First-principles data

| Crystal | Symmetry | Method | Result |
|---|---|---|---|
| KAgFe2Te4 | P2 | DFT-HSE06 | theoretical lowest direct bandgap 1.08 eV |
| BaPtO3 | P63/mmc | DFT-HSE06 | theoretical lowest direct bandgap 3.84 eV; ρ_calc 8.27 g cm⁻³ |
| LiCaBi | Pnma | DFT-PBE | theoretical lowest direct bandgap 0.56 eV |
| rhombohedral Tl2MgC2O6 | R-3, rhombohedral | DFT-HSE06 | theoretical lowest direct bandgap 4.52 eV |
| trigonal Ta2RaO6 | P-31m, trigonal | DFT-r2SCAN | theoretical lowest direct bandgap 4.95 eV |
| tetragonal AlKTe2 | I-42d, tetragonal | DFT-HSE06 | theoretical lowest direct bandgap 3.04 eV; ρ_calc 3.62 g cm⁻³ |
| monoclinic TiAlLaO5 | C2/m, monoclinic | DFT-HSE06 | theoretical lowest direct bandgap 3.74 eV |
| trigonal SnTiBa2S6 | P-3m1, trigonal | DFT-HSE06 | theoretical lowest direct bandgap 1.51 eV |